DFT results

[r²SCAN] HfCrPt4 intermetallic in Pmmm (remark: not the ground state): total magnetic moment = 2.85 μB per formula unit
[r²SCAN] Zr5N2 in C2/c: total magnetic moment = 0.00 μB per formula unit